DFT results

Compound  Symmetry  Method  Remark  Maximum zone-center phonon frequency (no LO-TO splitting) [cm^-1]
B₆C  R-3m, #166  r2SCAN  without LO-TO splitting  1212